First-principles data

formula	symmetry	theory	result
Ba₄Zr₃Se₁₀	I4/mmm	r²SCAN	unit-cell volume (34 atoms) 1024 Å³
V₂Al	I4/mmm	PET-OMat-S (machine-learned potential)	unit cell volume 85.77 Å³; number of atoms in the cell 6
ScPt	Cmcm	r²SCAN	cell volume (8 atoms) 148.6 Å³; volume per atom 18.58 Å³
HgIn₂S₄	Fd3̄m	PET-MAD-S 1.6 (machine-learned potential)	volume of the conventional unit cell 1306 Å³; number of formula units Z 8
cubic TiC	-	PET-OMat-S (machine-learned potential)	unit cell volume 81.60 Å³; number of atoms in the cell 8
MnVO4	Cmmm	MACE-MPA-0 (machine-learned potential)	unit cell volume 130.0 Å³; number of formula units Z 2
BaBeSiO₄	F4̄3m	r²SCAN	volume of the conventional unit cell (28 atoms) 402.4 Å³
Ru₂Co₂Ni₃	Cmmm	SevenNet-0 (machine-learned potential)	unit-cell volume (14 atoms) 167.3 Å³
NbCu3	Fm-3m	GGA-PBEsol	unit cell volume 207.2 Å³; number of atoms in the cell 16
MnNb2O6	Pbcn	GGA-PBE	cell volume V (36 atoms) 428.8 Å³
zinc-blende CdSe	F4̄3m	SevenNet-l3i5 (machine-learned potential)	volume of the unit cell (8 atoms) 239.5 Å³; volume per atom 29.94 Å³
Zr4TiTe4	I4/m	DFT-LDA	unit-cell volume 417.8 Å³; number of formula units Z 2